Calculated properties

Q: What does r2SCAN+rVV10 give for Im-3m Nb(110) on P63/mmc GaS(0001)?
A: The shortest film–substrate distance is 2.39 Å and the interface dipole is -0.288 eV.

Q: What does r2SCAN+rVV10 give for the NbRuSb (110) (F4̄3m)/Cu₂O (110) (Pn3̄m) interface?
A: The shortest film–substrate distance is 2.08 Å.